Calculated properties

Ba₂NiSbN (space group #123); r²SCAN+rVV10; plasma frequency: 3.94 eV; rms Fermi velocity: 6.85 ×10⁵ m/s; resistivity times mean free path: 23.0 ×10⁻¹⁶ Ω m²; lowest plasma frequency: 0.80 eV; highest plasma frequency: 6.72 eV; resistivity times mean free path along best axis: 7.95 ×10⁻¹⁶ Ω m²